compound	symmetry	theory	resistivity temperature coefficient α at 300 K [% per K]	specific electrical resistance at 77 K [uOhm cm]	resistivity of a 8 nm nanowire along the most favorable of the three axes at 300 K [uOhm cm]	current-weighted electron mean free path at 300 K [nm]	Drude relaxation time at 300 K [fs]	electronic thermal conductivity κ<sub>e</sub> at 300 K estimated using the Wiedemann-Franz law [W m⁻¹ K⁻¹]
CoFeLaC<sub>2</sub>	I-4m2, tetragonal	r2SCAN	0.44	2.0	26	8.7	18	40
Zn<sub>12</sub>Er	I4/mmm, tetragonal	r2SCAN	0.35	1.9	15	16	14	73
Nb (niobium)	Im-3m, cubic	r2SCAN	0.35	3.4	25	2.4	3.0	38
Ti<sub>3</sub>S<sub>4</sub>	P6<sub>3</sub>/m, hexagonal	r2SCAN	0.40	6.8	94	7.0	21	10
L21 InNi<sub>2</sub>Sc	-	r2SCAN	0.35	2.6	22	6.9	12	51